{"formula": "MgHfTiO5", "sg": "Cmc21", "xc": "MACE-MPA-0 (machine-learned potential)", "unit cell volume [Å³]": 404.2, "number of atoms in the cell": 32}
{"formula": "AuZnAl", "sg": "F4̄3m", "xc": "r²SCAN", "unit cell volume (Z = 4) [Å³]": 217.2}
{"formula": "NaReO₄", "sg": "I4₁/a", "xc": "GGA-PBE", "unit cell volume [Å³]": 360.0, "number of atoms in the cell": 24, "volume per atom [Å³]": 15.00}
{"formula": "Pt", "xc": "PW91", "unit cell volume [Å³]": 63.01, "number of atoms in the cell": 4, "volume per atom [Å³]": 15.75}
{"formula": "CdHg₄S₅", "sg": "I4̄", "xc": "PET-OMAD-S (machine-learned potential)", "unit cell volume [Å³]": 504.0, "number of atoms in the cell": 20, "volume per atom [Å³]": 25.20}
{"formula": "LiNbO₃", "sg": "C2/c", "xc": "WC", "unit cell volume [Å³]": 483.1, "number of atoms in the cell": 40, "volume per atom [Å³]": 12.08}
{"formula": "CrBr₂F₂", "sg": "Cmmm", "xc": "r2SCAN+U+rVV10", "unit cell volume [Å³]": 195.4, "number of atoms in the cell": 10}
{"formula": "Sc₃HfO", "sg": "Cm", "xc": "HSE", "unit cell volume [Å³]": 381.6, "number of formula units Z": 4}
{"formula": "Ni₂AlSi", "sg": "Fm3̄m", "xc": "r²SCAN", "unit cell volume (16 atoms) [Å³]": 178.4, "volume per atom [Å³]": 11.15}
{"formula": "KSb₂(PO₄)(SO₄)₂", "sg": "P1̄", "xc": "r²SCAN", "unit cell volume [Å³]": 514.1, "number of formula units Z": 2}
{"formula": "Al3PSb2", "sg": "Imm2", "xc": "DFT-LDA", "unit cell volume (Z = 2) [Å³]": 303.2}
{"formula": "La₆OsPt₂Cl₃", "sg": "C2/m", "xc": "r2SCAN+rVV10", "unit cell volume [Å³]": 681.4, "number of atoms in the cell": 24, "volume per atom [Å³]": 28.39}
{"formula": "layered perovskite Sr₂MoO₄", "sg": "I4/mmm", "xc": "GGA-PBE", "unit cell volume [Å³]": 203.3, "number of atoms in the cell": 14}
{"formula": "CuAu-ordered InCuS₂", "xc": "CAM-B3LYP+SOC", "unit cell volume (4 atoms) [Å³]": 87.22}
{"formula": "AlB₂", "sg": "P6/mmm", "xc": "DFT-LDA", "unit cell volume [Å³]": 25.04, "number of atoms in the cell": 3}
{"formula": "Cu", "xc": "r²SCAN", "unit cell volume [Å³]": 45.97, "number of atoms in the cell": 4}
{"formula": "CoSO4", "sg": "I-4", "xc": "r2SCAN+U", "unit cell volume [Å³]": 184.1, "number of atoms in the cell": 12, "volume per atom [Å³]": 15.34}
{"formula": "CsSnBi", "sg": "Imm2", "xc": "r²SCAN", "unit cell volume (12 atoms) [Å³]": 527.8}
{"formula": "C₆H₁₄O₂S₂", "sg": "P1̄", "xc": "r2SCAN+rVV10", "unit cell volume [Å³]": 212.6, "number of formula units Z": 1}
{"formula": "Ba₂Ag₂Se₃", "sg": "C2/m", "xc": "SevenNet-0 (machine-learned potential)", "unit cell volume (Z = 4) [Å³]": 821.6}
{"formula": "Ti₆Y₂N", "sg": "P3̄m1", "xc": "r2SCAN+SOC", "unit cell volume (9 atoms) [Å³]": 170.3, "volume per atom [Å³]": 18.92}
{"formula": "CdGaSe₂Br", "sg": "P2/m", "xc": "PET-OMat-S (machine-learned potential)", "unit cell volume (5 atoms) [Å³]": 141.0}
{"formula": "rock-salt PbSe", "sg": "Fm-3m", "xc": "GGA-PBE", "unit cell volume [Å³]": 240.4, "number of formula units Z": 4, "volume per atom [Å³]": 30.05}
{"formula": "monoclinic Ag₂CO₃", "xc": "GGA-PBEsol", "unit cell volume (12 atoms) [Å³]": 148.2, "volume per atom [Å³]": 12.35}
{"formula": "SrHfO₃", "sg": "R3̄c", "xc": "r²SCAN", "unit cell volume (hexagonal axes) [Å³]": 412.4, "number of formula units Z": 6, "volume per atom [Å³]": 13.75}
{"formula": "KMnAlF₆", "sg": "Imma", "xc": "PBE+U", "unit cell volume [Å³]": 541.4, "number of formula units Z": 4}
{"formula": "HgZnTe₂", "sg": "P4̄m2", "xc": "PBEsol+SOC", "unit cell volume [Å³]": 124.2, "number of atoms in the cell": 4}
{"formula": "AgAu₃Sn₄Sb₄", "sg": "P4̄3m", "xc": "HISS", "unit cell volume (Z = 1) [Å³]": 312.3}
{"formula": "WReS₂Se₂", "sg": "P3m1", "xc": "PBE+D3(BJ)", "unit cell volume [Å³]": 110.0, "number of formula units Z": 1}
{"formula": "MnNi₄Ga₃", "sg": "R3̄m", "xc": "r²SCAN", "unit cell volume (hexagonal axes, Z = 3) [Å³]": 287.5}
{"formula": "In₄GaAs₅", "sg": "I4̄", "xc": "r²SCAN", "unit cell volume [Å³]": 544.8, "number of formula units Z": 2, "volume per atom [Å³]": 27.24}
{"formula": "Y3Al", "sg": "Pm-3m", "xc": "AM05", "unit cell volume [Å³]": 105.4, "number of formula units Z": 1}